Compound & Space group & Functional & Bulk over shear modulus & Longitudinal sound speed [km/s] & Transverse sound speed [km/s] & Mean sound speed [km/s] & Debye temperature [K] & Minimum lattice thermal conductivity [W/(m K)] \\
\hline
ilmenite NiO$_3$Ti & - & r²SCAN+U & 2.18 & 7.99 & 4.26 & 4.76 & 656 & 2.0 \\
Mg$_3$P$_2$ & P$\bar{3}$m1 & r²SCAN & 2.17 & 6.79 & 3.63 & 4.05 & 449 & 1.1 \\